Calculations on CoNiSi4 in R-3m, No. 166 with GGA-PBE yield a volume of the conventional unit cell (hexagonal axes, Z = 3) of 233.2 Å³.